First-principles data

With r²SCAN, we obtain for CaMgPb (Pnma, no. 62) a volume of the conventional unit cell (12 atoms) of 331.7 Å³ and a volume per atom of 27.64 Å³.